rhombohedral gold tin phosphide Au4SnP10 (R3m, No. 160) was studied in DFT (r2SCAN), where its crystal density equals 6.88 g/cm³. tetragonal intermetallic Ni2PdCu (P4/mmm, No. 123) was studied in DFT (r2SCAN), where its formation energy equals 0.0 eV atom⁻¹. Within HSE06 + SOC, the GaAs–Al0.625Ga0.375As0.375P0.625 heterointerface, pseudomorphic on GaAs(001) is found to have a CBO (second layer − the first layer) of 0.014 eV, a VBO (first layer − the second layer) of 0.545 eV, a calculated Eg(first layer) of 1.304 eV and a calculated Eg(second layer) of 1.864 eV. NaBi2RhO6 (R3) was studied in DFT (r2SCAN), where its cell volume per atom equals 14 Å³ per atom. Within DFT (r2SCAN), orthorhombic intermetallic Nd2Cu2Cd (Cmmm, No. 65) is found to have a Re(ε) at 633 nm of -7.0 and an ε2 at 633 nm of 13. trigonal niobium molybdenum selenide NbMoSe4 (P3m1, No. 156) ((3,3) superlattice) was studied in rev-vdW-DF2, where its average DOS within approximately ±0.4 eV of the Fermi level equals 0.397 states/eV per atom. orthorhombic vanadium molybdenum phosphide VMoP2 (Pmc21, No. 26) was studied in PBEsol+DMFT, where its largest long-lived d-shell local moment in the paramagnetic state equals 0.221 μB, its largest instantaneous d-shell magnetic moment equals 1.861 μB and its quasiparticle mass enhancement 1/Z equals 1.220. Within DFT (r2SCAN), monoclinic Li2Sb(CO3)(PO4) (P21/m, No. 11) is found to have a r²SCAN energy gap without spin-orbit interaction of 4.71 eV. Within DFT (r2SCAN), orthorhombic ordered SrGe0.5Si0.5 (Amm2, No. 38) is found to have a spectral reflectance R(λ) at 450 nm of 40 %, a spectral reflectance R(λ) at 550 nm of 42 %, a spectral reflectance R(λ) at 633 nm of 35 % and a spectral reflectance R(λ) at 650 nm of 34 %. Within r2SCAN+rVV10, cubic TaN(100)/trirutile-type MgTa2O6(100) (remark: this method failed a lab check: work of separation) is found to have a work of separation (WoS) of 2.02 J/m^2. Within r2SCAN+U, tetragonal CuCrSbO6 (P42nm, No. 102) is found to have a NN Cr–O separation of 1.89 Å, a NN Cu–O separation of 1.96 Å and a NN Sb–O separation of 1.97 Å. cubic intermetallic ScTiFeCo (F-43m, No. 216) was studied in DFT (r2SCAN), where its density of electronic states at εF equals 0.27 per eV per atom. Within DFT (r2SCAN), Ti2TaAuC (P4/mmm) is found to have a spectral reflectance R(λ) at 450 nm of 55 %, a spectral reflectance R(λ) at 550 nm of 53 %, a spectral reflectance R(λ) at 633 nm of 51 % and a spectral reflectance R(λ) at 650 nm of 49 %. Li5PSe (P4/mmm) was studied in MS0, where its calculated VBM–CBM gap equals 1.9 eV. Within r2SCAN+rVV10 with HSE06 band edges, trigonal Ag2BaS2(0001) covered by ε-Ni3N(0001) (remark: this method failed a lab check: a barrier's change between two metals on one substrate) is found to have a ΦBn of 0.31 eV and a ΦBp of 1.68 eV. Within DFT (r2SCAN), triclinic Ag3ClF3 (P-1, No. 2) is found to have a NN Ag–F separation of 2.10 Å and a NN Ag–Cl separation of 2.50 Å. A nearest-neighbor Al_La–V_La pair in hexagonal lanthana was studied in hybrid DFT (HSE06) (remark: Al_La–v_La can rearrange into a lower defect), where its metastable E(2-/3-) - E_VBM equals 1.15 eV and its metastable E_CBM - E(2-/3-) equals 4.16 eV. monoclinic intermetallic Sc5Rh (C2/m, No. 12) was studied in DFT (r2SCAN), where its magnetic moment equals 0.0 μB per atom. monoclinic ordered Ba0.5Sr1.5MgAs2 (Cm, No. 8) was studied in hybrid DFT (HSE06), where its calculated VBM–CBM gap equals 1.7 eV. CsCaPmBr6 (P-31c) was studied in r2SCAN+rVV10 (remark: 4f levels left out), where its energy above hull (E_hull) equals 47 meV per atom and its crystal density equals 3.62 g/cm³. ZrCuIn (F-43m) was studied in hybrid DFT (HSE06), where its calculated VBM–CBM gap equals 0.0 eV. triclinic copper niobium sulfide Cu3Nb14S24 (P1, No. 1) was studied in DFT (r2SCAN), where its cell volume per atom equals 18 Å³ per atom. Within r2SCAN+rVV10, tetragonal ordered In0.75Ga0.25Sb (I-42m, No. 121) is found to have a bulk modulus B of 48 GPa. Within DFT (r2SCAN), monoclinic zirconium titanium nickel antimonide Zr2TiNi4Sb4 (Pm, No. 6) is found to have a zirconium 4d density of states at the Fermi energy per eV per zirconium atom of 0.60, a titanium 3d density of states at the Fermi energy per eV per titanium atom of 0.79, a nickel 3d density of states at the Fermi energy per eV per nickel atom of 0.37, an antimony 5s density of states at the Fermi energy per eV per antimony atom of 0.011 and an antimony 5p density of states at the Fermi energy per eV per antimony atom of 0.15.